Simulation summary

AlGeO3 in P-31m by DFT-PBEsol → conventional cell volume (Z = 2) 117.3 Å³, volume per atom 11.73 Å³
GeN$_{4}$OThY$_{2}$ in I4/mcm, no. 140 by DFT (r2SCAN) → unit cell volume 462.6 Å³, number of formula units Z 4
α-AuTi$_{3}$ by DFT-PBEsol → unit cell volume 64.90 Å³, number of atoms in the cell 4, volume per atom 16.23 Å³
MoNpO$_{4}$ in Cmmm, no. 65 by r2SCAN+U → volume of the unit cell 160.0 Å³, number of formula units Z 2